At the r2SCAN+rVV10 with HSE06 band edges level, Pd(001) on top of Ca-terminated CaSnO3(010) (orthorhombic perovskite type) shows an electron barrier of 1.18 eV.
According to r2SCAN+rVV10 with HSE06 band edges, a TaSb2(10-1)/Rb2S(111) stack (remark: this method failed a lab check: a barrier's change between two metals on one substrate) has an electron barrier of 1.85 eV and a hole barrier of 1.11 eV.
According to r2SCAN+rVV10 with HSE06 band edges, a Ta(110)/InP(110) stack (remark: this method failed a lab check: a barrier's change between two metals on one substrate) has an electron barrier of 0.273 eV and a hole barrier of 1.11 eV.
At the r2SCAN+rVV10 with HSE06 band edges level, a Sr2Nb5O9(001)/FeAs2(101) stack (remark: this method failed a lab check: a barrier's change between two metals on one substrate) shows an electron barrier of 0.610 eV and a hole barrier of 0.714 eV.